Ba2ScTaS6 (space group P21/c) by r2SCAN shifted to the HSE06 gap => refractive index approximately perpendicular to (001) at a wavelength of 589 nm 3.79, b-axis refractive index at 589 nm 3.80, refractive index at 589 nm in a direction 6° from the a axis 3.87
orthorhombic Ba3Cu2O5 (space group Immm, No. 71) by r2SCAN shifted to the HSE06 gap => refractive index n along [100] at λ = 589 nm 2.01, b-axis refractive index at 589 nm 3.50, refractive index n_c at 589 nm 2.44